When MgMnBi2S4Br2 (C2/m) is calculated with PBEsol (remark: not the ground state), the unit cell volume is 455.4 Å³ and the number of formula units Z is 2. We ran r²SCAN+rVV10 on MoO2F2 (Cmcm, no. 63) and found that its unit cell volume (Z = 4) is 252.4 Å³. When Rb2CuBeCl6 (P21/m, no. 11) is calculated with r²SCAN+rVV10, the unit cell volume is 521.6 Å³, the number of atoms in the cell is 20 and the volume per atom is 26.08 Å³. When AlInGa2O6 (P31, no. 144) is calculated with MACE-MPA-0 (machine-learned potential), the unit cell volume (30 atoms) is 446.6 Å³. We ran PBEsol on ZnAl5 (Cmmm, no. 65) and found that its unit cell volume (Z = 2) is 190.7 Å³. We ran r²SCAN on SrPtAl (P4/nmm, no. 129) and found that its unit cell volume is 140.9 Å³, its number of formula units Z is 2 and its volume per atom is 23.49 Å³. We ran PBE on delafossite AgLuO2 and found that its unit cell volume (hexagonal axes, 12 atoms) is 192.6 Å³. When MgZnO2 (P3m1, no. 156) is calculated with PBE, the unit cell volume (4 atoms) is 49.36 Å³. We ran MACE-MPA-0 (machine-learned potential) on NaLi3Sb2Nb2O12 (R3, no. 146) and found that its unit cell volume (hexagonal axes) is 675.9 Å³ and its number of formula units Z is 3. We ran r²SCAN on NaCoSe (Pmma) and found that its unit cell volume (12 atoms) is 220.9 Å³. We ran PET-OMAD-S (machine-learned potential) on B4PN3 (P-43m) and found that its unit cell volume (Z = 1) is 58.53 Å³. We ran rVV10 on spinel HgCr2S4 and found that its unit cell volume is 1120 Å³, its number of formula units Z is 8 and its volume per atom is 20.00 Å³. We ran PBEsol on CsNaLi2Te2 (P4mm) and found that its unit cell volume is 189.7 Å³ and its number of formula units Z is 1. When K2OsBr6 (Fm-3m, no. 225) is calculated with MACE-MPA-0 (machine-learned potential), the unit cell volume is 1213 Å³, the number of atoms in the cell is 36 and the volume per atom is 33.71 Å³. We ran r²SCAN on Y2NbRu5B2 (P4/mbm) and found that its unit cell volume is 288.6 Å³ and its number of formula units Z is 2. We ran r²SCAN+rVV10 on AgBiSe2 (Fd-3m, no. 227) and found that its unit cell volume (Z = 16) is 1564 Å³.